{"compound": "tetragonal GdRuRhGe2", "space_group": "I-4m2", "method": "DFT (r2SCAN)", "ΔE_hull [meV per atom]": 0.0, "cohesive energy [eV/atom]": 5.54, "total DOS at the Fermi energy [per eV per atom]": 0.33, "γ_band [mJ/(mol K²)]": 3.90, "density ρ [g/cm³]": 9.50}
{"compound": "hexagonal Sc3PtAuIn3", "space_group": "P-6", "method": "DFT (r2SCAN)", "ΔE_hull [meV per atom]": 0.0, "cohesive energy [eV/atom]": 4.39, "total DOS at the Fermi energy [per eV per atom]": 0.53, "γ_band [mJ/(mol K²)]": 9.92, "density ρ [g/cm³]": 8.74, "SOC-corrected formation energy [eV/atom]": -0.852}